Calculated properties

- Sr4Bi2S (Cmce), negative charge carriers (e⁻): r2SCAN + spin-orbit coupling (remark: The undoped crystal's own electrons and holes change the coefficient by 10 μV/K or more up to 10¹⁸ per cm³ at 900 K, and the second set's often at heavier doping and lower temperature too. Those values hang on the gap, and on giving electrons and holes the same relaxation time. r2SCAN usually makes a gap too narrow. HSE06 gives these bands a gap of 0.62 eV) maximum PF/τ at 600 K 8.6 ×10¹⁰ W/(m K² s), maximum PF/τ at 900 K 18 ×10¹⁰ W/(m K² s)
- Sr5MgO6 (C2/m): PBEsol lowest zone-centre optic mode frequency (negative when imaginary) -71.07 cm-1, mean electronic dielectric constant ε_∞ 3.883, orientationally averaged refractive index in the long-wavelength limit 1.970
- ZnGaAlGeN4 (110) (I-4): r2SCAN surface energy per unit area 2.98 J/m²
- Ca2ZnN2 (I4/mmm): r2SCAN principal component of the electric field gradient at the calcium site 4.54 ×10²¹ V/m², η_Q(Ca) 0.00, size of the Ca NMR quadrupolar coupling C_Q 4.48 MHz, highest-frequency Ca NQR line 0.960 MHz, principal component of the electric field gradient at the zinc site -21.2 ×10²¹ V/m², η_Q(Zn) 0.00